PBE+D3(BJ) run on MoSeTe [R3m], sheet, 4 layers finished: cleavage energy = 0.68 J/m²
PBEsol+DMFT at 600 K, paramagnetic run on trigonal LiMnAlF6 [P312], double counting: following, kelvin: 600 finished: gap of the paramagnet by DMFT = 7.9 eV, paramagnet's largest lasting local moment along one axis by DMFT = 4.9 μB, largest instantaneous local moment along one axis by DMFT = 4.94 μB
AM05 run on hexagonal close-packed yttrium, +1.5% equibiaxial strain in (0001) finished: density of states within about 0.2 eV of the Fermi level = 1.893 states/eV per atom, mean Fermi velocity = 2.739 10⁵ m/s, energy relative to the unstrained cell = 3.790 meV/atom, mean in-plane stress, positive in tension = 1.317 GPa
PBEsol run on hexagonal CdSnS2 [P-6m2] (remark: without LO-TO splitting) finished: top optical phonon = 226 cm⁻¹
PBEsol run on tetragonal CsLaRh4As4 [P4/mmm] finished: volume = 20.9 Å³ per atom
r2SCAN+U run on tetragonal Sr2NiRuO6 [I4/m] finished: volume = 12.0 Å³ per atom
PET-OMAD-S (machine-learned potential) run on cubic AuAlGa [F-43m] finished: transverse speed of sound in a polycrystal = 1.488 km/s, elastic Debye temperature = 190.5 K
r2SCAN+U run on orthorhombic iron(IV) fluoride [Cmce] finished: magnetisation = 0.00 T, lead of parallel spins over the best other order = -17 meV per magnetic atom
PBEsol run on rhombohedral Zr4C3S [R-3m] finished: net moment = 0.00 μB per atom
r2SCAN+rVV10 run on Cs2SiP2 [Ibam] finished: density = 3.65 g/cm³, energy above competing phases = -110 meV/atom, cohesive energy = 3.34 eV/atom
HSE06 run on cubic Na3HTe [Pm-3m] finished: calculated band gap = 3.53 eV
HSE06 defect energies in mass action run on Al-doped 4H-SiC (10^17.5 cm⁻³) grown at 1450 °C with an anion share of 1 finished: log10 of the holes per cm³ = 16.71, log10 of the solubility per cm³ = 19.17, supersaturation = -1.10 eV
r2SCAN, for the best-conducting or the mean polarisation run on HfWSi [F-43m] finished: energy of the lowest plasmon for the best-conducting or the mean polarisation = 15.84 eV
PBE run on cubic CrCu2 [Fd-3m] finished: net moment = 0.00 μB per atom
PBE run on orthorhombic strontium monosilicide [Cmcm] finished: density of states within about 0.2 eV of the Fermi level = 0.373 states/eV per atom, mean Fermi velocity = 3.601 10⁵ m/s, Drude plasma energy (mean over directions) = 2.619 eV, resistivity times mean free path, ρλ (mean over directions) = 33.76 10⁻¹⁶ Ω m²
r2SCAN+rVV10 run on orthorhombic ordered K1.5Na0.5NiSe2 [Pmm2] finished: net moment = 0.00 μB per atom
HSEsol run on monoclinic K2MgSiS4 [C2] finished: energy of formation = -1.28 eV per atom
PBEsol run on Si: silicon with 1 As and 2 Ga added, and 1 Si removed, structure c63f11 finished: energy from the start = 0.64 eV
LDA run on zinc-blende SiGe [F-43m] finished: volume = 21.1 Å³ per atom
r2SCAN+D3 run on rhombohedral antimony(III) bromide [R3] finished: energy above competing phases = 21 meV/atom
PBEsol with the coupling to phonons run on cubic LiZrRuSn [F-43m] finished: Sommerfeld coefficient γ = 22.79 mJ/(mol K²)
r2SCAN+U run on hexagonal Rb3VBr3Cl2 [P63/mcm] finished: density = 3.69 g/cm³, energy above competing phases = 94 meV/atom
r2SCAN run on Ge, doped with 10^20.35 cm⁻³ Ga, grown at 900 °C with 10^−2.5 bar of hydrogen (remark: in holes, at the solubility limit) finished: log10 of the doping limit per cm³ = 20.94
the learned potential PET-MAD, at its own relaxed structure and not DFT's run on tetragonal CsAl2F7 [P4/mmm] finished: volume, as a learned potential alone relaxes it = 13.89 Å³ per atom, formation energy, as a learned potential alone relaxes it = -3.686 eV per atom, energy above rivals, as a learned potential alone relaxes it = 60 meV per atom
r2SCAN+rVV10 run on tetragonal Li5Yb2BiSb2 [I4mm] finished: shear modulus = 29.5 GPa, Young's modulus = 70 GPa
optB86b-vdW run on rhombohedral Bi2CdTe4 [R-3m] finished: density = 7.56 g/cm³, energy above competing phases = 12 meV/atom
GW (G0W0@PBE) run on hexagonal ordered Na0.75Li0.25S [P-6m2], -3% [0001] uniaxial strain finished: calculated band gap = 2.95 eV
r2SCAN+U run on rhombohedral FeScO3 [R3m] finished: density = 4.37 g/cm³, energy above competing phases = 51 meV/atom
r2SCAN+rVV10 run on LiCaAlF6 [P-31c] finished: lowest optical vibration at Γ = 104 cm⁻¹, highest vibration at Γ, with the longitudinal shift = 722 cm⁻¹
HSE06 run on Rb2CuTaS4 [Fddd] finished: calculated band gap = 2.93 eV
HSE06 run on rhombohedral LuAl3(BO3)4 [R32] finished: calculated least direct gap = 7.77 eV
r2SCAN run on tetragonal Sr4SnS5 [I4/mmm] finished: mean electron mass = 0.21 electron masses